formula	symmetry	case	theory	remark	magnetic moment [μB per atom]
Ag3Fe2Br8	C2/m	-	r²SCAN+U+rVV10	-	0.00
ordered Sr4BeGe0.5Si2.5B2O14	P2	-	r²SCAN	-	0.00
SmYMn2AlGe2Si	Amm2	-	r²SCAN	4f moments left out	0.00
Nb4Cr2C3P3	C2/c	-	r²SCAN	-	0.36
Sc5O2	C2/c	-	r²SCAN	-	0.00
antiperovskite tetracobalt nitride	-	uniaxially strained by +2% along [001]	SCAN	-	1.33
LiAg2Sb	Cmcm	-	r²SCAN	-	0.00
Cu17S8	P2	-	r²SCAN	-	0.00
LiBa2AlSi2	Ibam	-	r²SCAN+rVV10	-	0.00
WNF	Cm	-	r²SCAN	-	0.00
Zr3CoSi3	C2/m	-	r²SCAN	-	0.00
ZrV2Ni4As4	Pm	-	r²SCAN	-	0.00
MgSc3CO3	Pm-3m	-	r²SCAN	-	0.00
vacancy-ordered double perovskite cesium chlorostannate	Fm-3m	-	r²SCAN	-	0.00
TiCo2Sn2	Pmmn	-	r²SCAN	-	0.14
BiInSnGeTe6	R3	-	r²SCAN+rVV10	-	0.00
ScPtSn	P-62c	-	r²SCAN	-	0.00
double perovskite Mn2CrSbO6	-	-	r²SCAN+U	-	0.00
Mn2Pd3CuIn2	R3m	-	r²SCAN	-	1.10
MnPd4	I4/m	-	r²SCAN	-	0.00
CeRhPO	P4/nmm	-	r²SCAN	-	0.00
Sc3Zr3MnTe2	P-62m	-	r²SCAN	-	0.34
Mg2TaO4	Pmma	-	r²SCAN	-	0.00
tin antimonide (SnSb)	P6_3/mmc	-	r²SCAN+rVV10	-	0.00